{"compound": "CuAl(Te0.75S0.25)2", "space_group": "#122", "system": "statistically disordered mixed crystal", "method": "r2SCAN+rVV10", "formation enthalpy [eV/atom]": -0.50}